Calculated properties

Q: What does Boltzmann equation in r²SCAN+rVV10 give for ordered MgTe0.75S0.25 in P-4m2, tetragonal (temperature: 600)?
A: The mean width of the phonons, as a share of their frequency, at 600 K by the Boltzmann equation in r2SCAN is 2.58 %.